Computed values

We ran band alignment in G0W0 (on r2SCAN's bands) on the (11-20) NaPbI3 surface [P3m1, No. 156] and found that its G0W0 ionization potential of the most stable surface is 7.22 eV and its surface EA (G0W0) is 4.18 eV.